Simulation summary

We ran r²SCAN+rVV10 on HfAg2BaS4 [I222, #23] and found that its energy above the convex hull is 72 meV/atom, its atomisation energy per atom is 4.76 eV atom⁻¹, its density is 5.56 g/cc and its E_form (SOC) is -1.318 eV atom⁻¹. When Sn2MnF11 [C2, #5] is calculated with r²SCAN+U, the energy above the convex hull is 67 meV/atom, the density is 4.67 g/cc and the E_form (SOC) is -2.607 eV atom⁻¹. When C21H19N3O4 [P1, #1] is calculated with r²SCAN+rVV10, the energy above the convex hull is 208 meV/atom, the atomisation energy per atom is 5.11 eV atom⁻¹ and the density is 1.45 g/cc. In the lab, USr2O5 (P21/c) shows a density of 6.08 g/cm³ (294.65 K) and a formation enthalpy of -2635.6 kJ/mol (298 K). We ran r²SCAN on USr2O5 [P21/c, #14] and found that its energy above the convex hull is 0.0 meV/atom, its atomisation energy per atom is 6.31 eV atom⁻¹, its density is 6.30 g/cc and its E_form (SOC) is -3.433 eV atom⁻¹. When Sm2CeTl3S6 [C2/m, #12] is calculated with r²SCAN+rVV10 (remark: 4f levels left out), the energy above the convex hull is 0.0 meV/atom, the density is 6.32 g/cc and the M_tot (excl. Sm 4f) is 1 μB per formula unit. We ran r²SCAN+rVV10 on Ra2N2Br [C2/c, #15] and found that its energy above the convex hull is 0.0 meV/atom, its atomisation energy per atom is 4.10 eV atom⁻¹, its density is 7.02 g/cc and its E_form (SOC) is -1.209 eV atom⁻¹. When NaPaOS2 [Cmcm] is calculated with r²SCAN, the energy above the convex hull is 28 meV/atom, the atomisation energy per atom is 5.54 eV atom⁻¹, the density is 5.56 g/cc and the E_form (SOC) is -2.313 eV atom⁻¹. When ordered Ba0.5Sr1.5Si [Pmc21, #26] is calculated with r²SCAN, the energy above the convex hull is 4 meV/atom, the atomisation energy per atom is 3.26 eV atom⁻¹ and the density is 3.63 g/cc. Experimentally, UK3F7 (α, cubic, Fm-3m) has a density of 4.12 g/cm³ (X-ray diffraction). We ran r²SCAN+U on UK3F7 [I41/a, #88] and found that its energy above the convex hull is 20 meV/atom and its density is 4.22 g/cc. We ran r²SCAN+rVV10 on Ce2LaNa3Se6 [C2/m, #12] and found that its energy above the convex hull is 0.0 meV/atom, its atomisation energy per atom is 4.68 eV atom⁻¹ and its density is 4.82 g/cc. When PbRbP [P3m1, #156] is calculated with r²SCAN+rVV10, the energy above the convex hull is 34 meV/atom, the atomisation energy per atom is 2.87 eV atom⁻¹, the density is 5.46 g/cc and the E_form (SOC) is -0.351 eV atom⁻¹. We ran r²SCAN+rVV10 on ZnFrI3 [Cmc21, #36] and found that its energy above the convex hull is 0.0 meV/atom, its density is 5.24 g/cc and its E_form (SOC) is -1.121 eV atom⁻¹. When FeCaF4 [C2/c, #15] is calculated with r²SCAN+U, the energy above the convex hull is 24 meV/atom and the density is 3.71 g/cc. We ran r²SCAN+rVV10 on Tb2PrK3Te6 [C2/m, #12] (remark: 4f levels left out) and found that its energy above the convex hull is 2 meV/atom, its density is 5.18 g/cc and its E_form (SOC) is -1.651 eV atom⁻¹. We ran r²SCAN+rVV10 on PdPrI [P-3m1, #164] (remark: 4f levels left out) and found that its energy above the convex hull is 19 meV/atom, its density is 6.54 g/cc and its E_form (SOC) is -1.160 eV atom⁻¹. When KMn(SeO4)2 [P-1] is calculated with r²SCAN, the energy above the convex hull is 33 meV/atom, the atomisation energy per atom is 3.88 eV atom⁻¹ and the density is 3.56 g/cc. We ran r²SCAN+U on K2CdPu3O12 [P-1] and found that its energy above the convex hull is 84 meV/atom and its density is 6.14 g/cc. When C4H16Cl2N2O10 [P21/c, #14] is calculated with r²SCAN+rVV10, the energy above the convex hull is 584 meV/atom, the atomisation energy per atom is 3.61 eV atom⁻¹ and the density is 1.83 g/cc. We ran r²SCAN+U on RhCu3F8 [P1, #1] and found that its energy above the convex hull is 131 meV/atom and its density is 4.64 g/cc. When TlRb4Cl5 [I4/m, #87] is calculated with r²SCAN+rVV10, the energy above the convex hull is 11 meV/atom, the atomisation energy per atom is 3.28 eV atom⁻¹, the density is 3.49 g/cc and the E_form (SOC) is -2.040 eV atom⁻¹. We ran r²SCAN+rVV10 on cesium tetrabromocuprate [P4/mmm, #123] and found that its energy above the convex hull is 50 meV/atom, its atomisation energy per atom is 3.00 eV atom⁻¹ and its density is 3.74 g/cc. When PbEuO2H2Br2 [Cm, #8] is calculated with r²SCAN, the energy above the convex hull is 0.0 meV/atom, the atomisation energy per atom is 3.92 eV atom⁻¹, the density is 5.98 g/cc and the E_form (SOC) is -1.627 eV atom⁻¹. When PaLaSr2O6 [P21/c, #14] is calculated with r²SCAN, the energy above the convex hull is 6 meV/atom, the atomisation energy per atom is 6.67 eV atom⁻¹, the density is 6.42 g/cc and the E_form (SOC) is -3.589 eV atom⁻¹. When MnFe7P8O32 [Pm, #6] is calculated with r²SCAN+U, the energy above the convex hull is 5 meV/atom and the density is 3.64 g/cc. We ran r²SCAN on Ga6B5O15F3 [P63/m, #176] and found that its energy above the convex hull is 0.0 meV/atom, its atomisation energy per atom is 5.66 eV atom⁻¹ and its density is 4.55 g/cc. When Sn2SCl2 [P21/m, #11] is calculated with r²SCAN+rVV10, the energy above the convex hull is 80 meV/atom, the atomisation energy per atom is 3.39 eV atom⁻¹, the density is 4.10 g/cc and the E_form (SOC) is -0.850 eV atom⁻¹. We ran r²SCAN+rVV10 on PaHgK2I6 [R3, #146] and found that its energy above the convex hull is 96 meV/atom, its atomisation energy per atom is 3.01 eV atom⁻¹, its density is 4.37 g/cc and its E_form (SOC) is -1.170 eV atom⁻¹.